Computed values

Crystal & Symmetry & Method & Local magnetic moment on U [Bohr magnetons] \\
\hline
Cs$_{3}$U$_{3}$SnSe$_{8}$ & R$\bar{3}$m & r²SCAN+rVV10 & 2.25 \\